DFT results

CaV4O9 (P4/n, no. 85) was studied in r2SCAN+U, where its elastic constant (C11) equals 213 GPa, its elastic constant (C12) equals 54.2 GPa, its elastic constant (C13) equals 33.2 GPa, its elastic constant (C33) equals 54.3 GPa, its elastic constant (C44) equals 39.1 GPa and its elastic constant (C66) equals 64.5 GPa.